DFT results

Crystal & Space group & Case & Functional & Energy relative to the P63mc structure [meV/atom] \\
\hline
2H-SiC & P63mc & started as wurtzite & r2SCAN-L & 5.10 \\